Task: estimate the r2SCAN on a learned potential's paths result for vacancy-mediated tin self-diffusion in eta-AuSn4 in Ccce, no. 68 (path: the easiest).
Answer: E_m 0.20 eV

Q: What does DFT-r2SCAN give for VS in Cmcm, no. 63?
A: The s11(0 K) is 8.93 1/TPa, the s22(0 K) is 8.34 1/TPa, the s33(0 K) is 7.33 1/TPa, the s12(0 K) is -1.81 1/TPa, the s13(0 K) is -2.64 1/TPa and the s23(0 K) is -2.52 1/TPa.

Task: estimate the DFT (LDA) result for the (111) surface plane of atokite (Pd3Sn).
Answer: surface energy γ 1.57 J/m^2

Task: estimate the r2SCAN+rVV10 result for Ba4Pd2Bi5 in P2/m.
Answer: main component V_zz of the EFG tensor at Pd 8.38 ×10²¹ V/m², asymmetry parameter η of the Pd EFG tensor 0.66, Pd quadrupolar coupling constant C_Q (absolute value) 134 MHz and frequency of the uppermost Pd NQR line 37.5 MHz

Q: What does OFR2 give for the (311) surface of Pd in Fm-3m (10.5 Å film)?
A: The theoretical band-gap energy is 0.00 eV.
As measured, bulk Pd (Fm-3m) has a band gap of 0 eV (a metal, no gap).

Task: estimate the DFT-HSE06 result for CuAlSiTe4 in I-4, no. 82 (-1% biaxial strain in the (001) plane).
Answer: theoretical band-gap energy 1.78 eV

Task: estimate the r2SCAN with HSE06 band edges result for a nitrogen-on-sulfur substitution in Cu2BeSiS4 in I-42m, no. 121.
Answer: number of unpaired electrons (q = 0) 1 and number of unpaired electrons (q = -1) 0.00

Task: estimate the DFT-PBEsol result for the (110) surface plane of Fe5Pt4Pd in P2/m, no. 10 (6.9 Å film).
Answer: surface energy γ 2.49 J/m^2

Task: estimate the DFT-r2SCAN result for Eu2Os3B5 in C2, no. 5.
Answer: interband contribution to ε_2 at 0.5 eV 42, interband contribution to ε_2 at 0.75 eV 23, interband contribution to ε_2 at 1 eV 19, interband contribution to ε_2 at 1.25 eV 15, interband contribution to ε_2 at 1.5 eV 15 and interband contribution to ε_2 at 2 eV 14

Q: What does PET-MAD-S 1.6 (machine-learned potential) give for BaCa3SbTe2Cl in Immm, no. 71?
A: The G_VRH is 20.04 GPa, the E_VRH is 49.83 GPa, the ω_max(Γ) of the simulation cell is 180.6 cm⁻¹, the ν_H is 0.243, the speed of sound (longitudinal, polycrystalline) is 3.836 km s⁻¹ and the aggregate shear-wave velocity V_S is 2.234 km s⁻¹.

Q: What does r2SCAN+rVV10 give for C10H10Cu3N4O12 in P21/c, no. 14?
A: The effective mass of electrons is 14.00 m_e.

Q: What does r2SCAN+rVV10 give for MgIn4SnSe8 in R3m (at 300 K)?
A: The median MFP of heat-carrying phonons is 47 nm, the median heat-carrier speed is 1.9 km s⁻¹ and the median lifetime of the phonons responsible for heat conduction is 26 ps.

Task: estimate the HSE06+D3(BJ) result for ordered ZrTe2Se0.5S0.5 in Pm, no. 6 (remark: doubtful: the cells may differ in a second way, such as a distortion that only some of them made, so their differences needn't come from the stated change).
Answer: DOS within ~0.4 eV of E_F 0.129 states/eV per atom and energy relative to the composition-weighted average of ZrTe2S and ZrTe2Se in their P21/m forms 0.480 meV atom⁻¹

Q: What does DFT-PBEsol give for Mg3RuPd2InPb2 in Amm2, no. 38?
A: The bulk modulus B_0 is 89 GPa.

Q: What does DFT-r2SCAN give for BaFeGe2 in C2/m, no. 12?
A: The volume dependence of the magnetic moment, ∂ln m/∂ln V is 0.56 and the bulk modulus B is 57.2 GPa.

Task: estimate the DFT-r2SCAN result for the (310) surface plane of Nb4Fe4Si7 in I4/mmm, no. 139.
Answer: WF 4.55 eV